First-principles data

According to r²SCAN+rVV10, amorphous H39Si22N21C18 at 2.007 g/cm³ (remark: a learned potential made the glass) has a scalar pressure P of -0.2 GPa.
At the r²SCAN+rVV10 level, amorphous Si66N26C8 at 2.588 g/cm³ (remark: a learned potential made the glass) shows a scalar pressure P of -2.8 GPa.